{"formula": "cubic CaZrF6", "sg": "Fm-3m", "xc": "PET-MAD corrected by r²SCAN, by classical dynamics at 300 K", "linear thermal expansion at 300 K in dynamics under a potential corrected by DFT [10⁻⁶/K]": -10.5}